monoclinic SrBiO$_{4}$B (space group P2$_{1}$/c, monoclinic) | r²SCAN | B/G 2.39 | v$_{l}$ 4.64 km/s | sound velocity v$_{T}$ (shear mode) 2.41 km/s | Debye velocity 2.69 km/s | θ$_{D}$ 330 K | theoretical minimum κ$_{L}$ 0.89 W/(m K)
tetragonal Ti$_{3}$P (space group P4$_{2}$/n, tetragonal) | r²SCAN (remark: metallic, and in good metals electrons carry most of the heat) | B/G 1.72 | v$_{l}$ 7.51 km/s | sound velocity v$_{T}$ (shear mode) 4.30 km/s | Debye velocity 4.78 km/s | θ$_{D}$ 572 K | theoretical minimum κ$_{L}$ 1.5 W/(m K)
Rh3Pt3Sn2 (space group Pmmm) | r²SCAN (remark: metallic, and in good metals electrons carry most of the heat) | B/G 2.28 | v$_{l}$ 4.86 km/s | sound velocity v$_{T}$ (shear mode) 2.56 km/s | Debye velocity 2.86 km/s | θ$_{D}$ 341 K | theoretical minimum κ$_{L}$ 0.89 W/(m K)